HSE predicts that SmCrO3 (Pnma) (remark: 4f levels left out) has a calculated smallest direct gap of 4.49 eV.